First-principles data

When a complex of an In-on-Hf substitution and a Li interstitial in monoclinic HfO2 is calculated with HSE (remark: shallow levels aren't counted), the highest stable charge is 1 e.